Calculated properties

MgMn2O4 (magnesium manganite) (#88) (600 K) was studied in r²SCAN+U, where its κph ∥ a equals 7.1 W/mK, its κL along b equals 7.1 W/mK and its κph ∥ c equals 8.2 W/mK.

K2CoSe2 (#72) was studied in r²SCAN+rVV10, where its average QTAIM atomic volume of K equals 22.5 Å^3, its average QTAIM atomic volume of Co equals 13.5 Å^3 and its average QTAIM atomic volume of Se equals 41.2 Å^3.